Calculated properties

Calculations on Sr₂La₂CoRh (Amm2) (SL with (m, n) = (1, 1)) with r²SCAN yield a mean Rh–neighbor distance (2 nearest neighbors) of 2.831 Å.